Sc$_{2}$AlN$_{3}$ (C2/m) | DFT (PBE) | unit cell volume (Z = 4): 253.5 Å³
Be2(BO3)(OH) (Pbca) | BLYP | volume of the conventional unit cell (64 atoms): 558.1 Å³ | volume per atom: 8.720 Å³
C15 TaV$_{2}$ | DFT (PBEsol) | volume of the unit cell: 350.5 Å³ | number of formula units Z: 8
La$_{2}$Ru (R-3m) | r²SCAN+rVV10 | volume of the unit cell (hexagonal axes, Z = 3): 269.5 Å³ | volume per atom: 29.94 Å³